Calculated properties

- Co1 Cs1 F6 (C2/m): r²SCAN+U mean-field transition temperature TMF 2.5 K, paramagnetic Curie–Weiss temperature -2.2 K
- NiAlTeO6 (P42nm): DFT (r2SCAN) mean-field transition temperature TMF 97 K, paramagnetic Curie–Weiss temperature -107 K
- Cu1 N1 Sc3 (Cmcm): DFT (r2SCAN) mean-field transition temperature TMF 256 K, paramagnetic Curie–Weiss temperature 256 K, energy width of the spin-wave spectrum 451 meV
- Al1 Au1 Cr4 S8 (F4̄3m): DFT (r2SCAN) mean-field transition temperature TMF 246 K, paramagnetic Curie–Weiss temperature 210 K, energy width of the spin-wave spectrum 59 meV, spin-wave velocity along the fastest direction 2.4 km/s